Mg2Sc6O (space group Fm-3m) by HSE06 → volume of the unit cell 754.7 Å³, number of formula units Z 4
MnS (space group R-3m) by r2SCAN+rVV10 → volume of the unit cell (hexagonal axes) 251.3 Å³, number of atoms in the cell 12
Sn1 Te3 (space group P4/mmm) by LDA → volume of the unit cell (4 atoms) 121.1 Å³
Ir1 Ti5 (space group P4/mmm) by BEEF-vdW → volume of the unit cell (Z = 1) 98.62 Å³
Al1 Ir6 Y2 (space group C2/m) by PBEsol → volume of the unit cell (Z = 2) 308.5 Å³
Hf1 Si1 W1 (space group Pnma) by r2SCAN+SOC → volume of the unit cell 197.1 Å³, number of atoms in the cell 12
LaMgSi2 (space group I41/amd) by r²SCAN → volume of the unit cell 693.1 Å³, number of atoms in the cell 32
mullite-type Bi2Ga4O9 by r²SCAN → volume of the unit cell (Z = 2) 390.9 Å³
Pb8 Te1 (space group I4/mmm) by r2SCAN+rVV10 → volume of the unit cell (18 atoms) 548.6 Å³
S1 Ti2 (space group Pnma) by r²SCAN → volume of the unit cell 525.6 Å³, number of atoms in the cell 36
Ag1 Rb1 Te1 (space group P63/mmc) by HSE06 → volume of the unit cell 211.0 Å³, number of formula units Z 2
TiNbRu4IrAl3 (space group Amm2) by PBEsol → volume of the unit cell 279.3 Å³, number of atoms in the cell 20